V2MnFe in P4/mmm by r2SCAN meta-GGA → magnetisation 0.21 T, spin polarisation at Fermi level 49 %
Zn3Fe5 in Cmmm by r2SCAN meta-GGA → magnetisation 1.52 T, spin polarisation at Fermi level -52 %
CaRu2 in P63/mmc by r2SCAN meta-GGA → magnetisation 0.22 T, spin polarisation at Fermi level -10 %
Mn2NiAl in I-4m2 by r2SCAN meta-GGA → magnetisation 0.20 T, spin polarisation at Fermi level 15 %
Ti6BTe2 in P-62m by r2SCAN meta-GGA → magnetisation 0.090 T, spin polarisation at Fermi level 58 %
Ga3RhLa4 in Pmm2 by r2SCAN meta-GGA → magnetisation 0.022 T, spin polarisation at Fermi level 8 %